DFT results

Within PBEsol+DMFT, neutral V_S in trigonal RbFeS2O8 (P-3) (36-site supercell) (remark: not the ground state) is found to have a largest lasting moment of a d shell in the paramagnet of 4.733 μB and a largest instantaneous moment of a d shell of 4.758 μB.